MgRhSb (F4̄3m, No. 216) by r²SCAN → volume 20 Å³ per atom
La3Ni4Si2 (C2/m) by r²SCAN → field gradient Vzz (Si) 1.08 ×10²¹ V/m², field gradient's asymmetry (Si) 0.51